Calculated properties

We ran DFT (PBEsol) on Li2TiWO6 (space group R3) and found that its total magnetic moment per formula unit is 0.00 μB.
When trigonal TlLiCs₂F₆ (space group No. 164) is calculated with DFT (r2SCAN), the total magnetic moment per formula unit is 0.00 μB.
When filled skutterudite Ru₄LaP₁₂ is calculated with r2SCAN+D3, the total magnetic moment per formula unit is 0.00 μB.
We ran DFT (r2SCAN) on Sr2Mn4GeP3 (space group P3m1) and found that its total magnetic moment per formula unit is 0.65 μB.
We ran DFT (r2SCAN) on HfCr2N (space group Immm) (remark: another spin order may be lower) and found that its total magnetic moment per formula unit is 2.98 μB.
We ran r2SCAN+rVV10 on tetragonal Al₅NaGe (space group No. 129) and found that its total magnetic moment per formula unit is 0.00 μB.
When monoclinic Ti₃NiTlO₈ (space group No. 8) is calculated with DFT (r2SCAN), the total magnetic moment per formula unit is 0.00 μB.
When NaCuMo2N4 (space group R-3m) is calculated with r2SCAN+rVV10 (remark: the magnetic order is undecided), the total magnetic moment per formula unit is 0.36 μB.